r²SCAN gives Y6CP2Te3 in C2/m a Fermi-level density of states of 0.33 per eV per atom.